{"formula": "Mg2SSe", "sg": "I-42d", "xc": "PBE", "magnetic moment [μB per formula unit]": 0.00}
{"formula": "LaNp2O6 (lanthanum neptunium oxide)", "sg": "P-1", "xc": "r²SCAN+U", "total spin moment [μB/formula unit]": 5.00}
{"formula": "AsErOZn", "sg": "R-3m", "xc": "HSE06", "remark": "another spin order may be lower", "magnetic moment [μB per formula unit]": 3.0}
{"formula": "B2 AlRu", "xc": "HSE06", "magnetic moment [μB per formula unit]": 0.00}
{"formula": "La4ZrN4 (lanthanum zirconium nitride)", "sg": "R-3m", "xc": "r2SCAN", "net magnetic moment per formula unit [μB]": 0.00}
{"formula": "HoScSb2", "sg": "R-3m", "xc": "PBEsol", "remark": "another spin order may be lower", "net magnetic moment [μB per formula unit]": 3.72}
{"formula": "MnBeSe2", "sg": "P-4m2", "xc": "HSE03", "remark": "another spin order may be lower", "total magnetic moment per formula unit [μB]": 5.0}
{"formula": "La3GaGe3 (lanthanum gallium germanide)", "sg": "Imm2", "xc": "r2SCAN", "total magnetic moment [μB/formula unit]": 0.88}
{"formula": "Fe3MgSn2", "sg": "P6/mmm", "xc": "r2SCAN", "remark": "another spin order may be lower", "magnetic moment per formula unit [μB]": 6.80}
{"formula": "Mo2P3Te2W2", "sg": "R3m", "xc": "r²SCAN+D4", "magnetic moment [μB per formula unit]": 0.00}
{"formula": "CuZn2GaSe4 (copper zinc gallium selenide)", "sg": "I-4", "xc": "r2SCAN", "total spin moment [μB per formula unit]": 0.00}
{"formula": "Mn-Fe-Zn-Al compound Mn3FeZn2Al2", "sg": "Fmmm", "xc": "PBEsol+SOC", "remark": "another spin order may be lower", "total spin moment [μB/formula unit]": 9.63}
{"formula": "ZnO (zinc oxide)", "sg": "Cmmm", "xc": "r2SCAN", "magnetic moment [μB per formula unit]": 0.00}
{"formula": "Ni7Al", "sg": "I4/mmm", "xc": "r2SCAN", "net moment [μB per formula unit]": 3.77}
{"formula": "BaSi2 (barium silicide)", "sg": "P6/mmm", "xc": "r²SCAN+rVV10", "magnetic moment [μB per formula unit]": 0.00}
{"formula": "Bi2Sn2O7 (bismuth tin oxide)", "sg": "P212121", "xc": "r²SCANh", "magnetic moment [μB/formula unit]": 0.00}